Calculated properties

BaZn2(PO4)2 [P21/c, No. 14], O vacancy, Wyckoff 4e, fractional coordinates (0.44, 0.65, 0.62), defect formation energy minimized over allowed chemical potentials
functional: r²SCAN with HSE06 band edges
remark: further charges may be stable
energy of formation for net charge +1 with the electron chemical potential at the VBM: -0.90 eV
energy of formation for net charge 0 with the electron chemical potential at the VBM: 1.20 eV

Ba2SrWO6 [R-3, No. 148], Sr-on-Ba antisite defect, at the chemical potential limit most favorable to the defect
functional: r²SCAN with HSE06 band edges
energy of formation for net charge +2 with the electron chemical potential at the VBM: -1.77 eV
energy of formation for net charge +1 with the electron chemical potential at the VBM: -0.70 eV
energy of formation for net charge 0 with the electron chemical potential at the VBM: 0.11 eV

half-Heusler VRuSb, Ru vacancy, at the chemical potential limit most favorable to the defect
functional: r²SCAN with HSE06 band edges
remark: further charges may be stable
energy of formation for net charge +2 with the electron chemical potential at the VBM: 0.84 eV

zinkosite (ZnSO4), C-for-O substitution, 8d site (0.12, 0.07, 0.33), growth conditions most favorable to the defect
functional: r²SCAN with HSE06 band edges
remark: further charges may be stable; By its imaginary polar vibration the perfect crystal would distort at 0 K, and these numbers are for the undistorted form
energy of formation for net charge +1 with the electron chemical potential at the VBM: 1.72 eV
energy of formation for net charge 0 with the electron chemical potential at the VBM: 4.90 eV
energy of formation for net charge -1 with the electron chemical potential at the VBM: 8.77 eV
energy of formation for net charge -2 with the electron chemical potential at the VBM: 12.66 eV

orthorhombic LaGaO3 [Pnma, No. 62], Cl-for-O substitution, 4c position, (x, y, z) = (-0.01, 0.25, 0.93), growth chemical potentials minimizing the defect's E_form
functional: r²SCAN with HSE06 band edges
remark: further charges may be stable
energy of formation for net charge +1 with the electron chemical potential at the VBM: -0.10 eV

CaP4O11 [Cmce, No. 64], Li-for-Ca substitution, at the chemical potential limit most favorable to the defect
functional: r²SCAN with HSE06 band edges
remark: further charges may be stable
energy of formation for net charge 0 with the electron chemical potential at the VBM: 1.11 eV
energy of formation for net charge -1 with the electron chemical potential at the VBM: 3.68 eV

RbTmO2 [R-3m], Zr on Tm's site, in the growth that favours it most
functional: r²SCAN with HSE06 band edges
remark: further charges may be stable
energy of formation for net charge +1 with the electron chemical potential at the VBM: -3.35 eV
energy of formation for net charge 0 with the electron chemical potential at the VBM: 1.17 eV

Ag2GaBO4 [I-4, No. 82], Si-for-B substitution, chemical potential limit: equilibrium with host decomposition phases
functional: r²SCAN with HSE06 band edges
remark: further charges may be stable
energy of formation for net charge +1 with the electron chemical potential at the VBM: -0.94 eV
energy of formation for net charge 0 with the electron chemical potential at the VBM: 1.10 eV

CdZnSe2 [P3m1, No. 156], Se-on-Zn antisite defect, at the chemical potential limit most favorable to the defect
functional: r²SCAN+rVV10 with HSE06 band edges
remark: further charges may be stable
energy of formation for net charge +2 with the electron chemical potential at the VBM: 1.14 eV
energy of formation for net charge +1 with the electron chemical potential at the VBM: 1.05 eV
energy of formation for net charge 0 with the electron chemical potential at the VBM: 1.28 eV
energy of formation for net charge -1 with the electron chemical potential at the VBM: 2.74 eV
energy of formation for net charge -2 with the electron chemical potential at the VBM: 4.09 eV

Ca6Sb2AsP [P21/c], Sb on As's site, in the growth that favours it most
functional: r²SCAN+rVV10 with HSE06 band edges
energy of formation for net charge +2 with the electron chemical potential at the VBM: 0.73 eV
energy of formation for net charge +1 with the electron chemical potential at the VBM: 0.52 eV
energy of formation for net charge 0 with the electron chemical potential at the VBM: 0.64 eV

Cd3Se2S [Cc, No. 9], Cd vacancy, under growth conditions most conducive to the defect, on the 4a site at (0.02, 0.42, 0.01)
functional: r²SCAN+rVV10 with HSE06 band edges
energy of formation for net charge +4 with the electron chemical potential at the VBM: 2.33 eV
energy of formation for net charge +2 with the electron chemical potential at the VBM: 1.53 eV
energy of formation for net charge 0 with the electron chemical potential at the VBM: 2.41 eV
energy of formation for net charge -1 with the electron chemical potential at the VBM: 2.69 eV
energy of formation for net charge -2 with the electron chemical potential at the VBM: 3.73 eV

Rb2GeS3 [C2/m, No. 12], S-on-Ge antisite defect, at the chemical potential limit most favorable to the defect
functional: r²SCAN+rVV10 with HSE06 band edges
energy of formation for net charge +2 with the electron chemical potential at the VBM: 0.23 eV
energy of formation for net charge +1 with the electron chemical potential at the VBM: 0.30 eV
energy of formation for net charge 0 with the electron chemical potential at the VBM: 0.81 eV
energy of formation for net charge -1 with the electron chemical potential at the VBM: 2.96 eV
energy of formation for net charge -2 with the electron chemical potential at the VBM: 5.58 eV

SrSi7N10 [Pc, No. 7], P-for-Si substitution, under growth conditions most conducive to the defect, on the 2a site at (0.65, 0.38, 0.28)
functional: r²SCAN with HSE06 band edges
remark: further charges may be stable
energy of formation for net charge +1 with the electron chemical potential at the VBM: -1.67 eV
energy of formation for net charge -1 with the electron chemical potential at the VBM: 6.67 eV

monoclinic Ga2S3, Zn-for-Ga substitution, under growth conditions most conducive to the defect, on the 4a site at (0.16, 0.4, 0.49)
functional: r²SCAN with HSE06 band edges
remark: further charges may be stable
energy of formation for net charge 0 with the electron chemical potential at the VBM: 0.91 eV
energy of formation for net charge -1 with the electron chemical potential at the VBM: 1.77 eV

MgGa2Se2S2 [R-3m, No. 166], H interstitial, at the chemical potential limit most favorable to the defect
functional: r²SCAN+rVV10 with HSE06 band edges
energy of formation for net charge +1 with the electron chemical potential at the VBM: -0.13 eV
energy of formation for net charge -1 with the electron chemical potential at the VBM: 3.66 eV

rock-salt BaSe [Fm-3m, No. 225], Ba vacancy, at the chemical potential limit most favorable to the defect
functional: r²SCAN+rVV10 with HSE06 band edges
energy of formation for net charge +2 with the electron chemical potential at the VBM: 1.87 eV
energy of formation for net charge -1 with the electron chemical potential at the VBM: 3.39 eV
energy of formation for net charge -2 with the electron chemical potential at the VBM: 4.32 eV